Simulation summary

r2SCAN meta-GGA run on Hf3Ga5 (Cmcm) finished: Ga–Ga nearest-neighbor distance = 2.57 angstrom, first-neighbor distance r(Hf–Ga) = 2.68 angstrom